HSE06 hybrid DFT run on osmium tetraphosphide (OsP4) (C222_1) finished: theoretical band gap = 1.4 eV [measured: OsP4 (r, CdP4 type, P21/c): band gap = 0.4 eV (powder, 300 to 500 K, thermal gap, twice the resistivity activation energy, resistivity vs temperature)]
r2SCAN+rVV10 run on Be1 Si1 Zr1 (P-6m2) finished: formation energy = -0.8 eV per atom
DFT (PBEsol) run on BiNbS2 (P63/mmc), wavelength: 633, thickness: 10 finished: least plasma energy over polarisations = 1.83 eV, ratio of the second-greatest to the greatest of the three principal plasma energies = 1, reflectance at 633 nm = 46 %, plasmonic quality −ε1/ε2 at 633 nm = 0.00, lightness L* = 72, redness a* = 5
DFT (PBE) run on Cl2 Eu2 O1 (P-3m1) finished: net magnetic moment = 2.8 μB per atom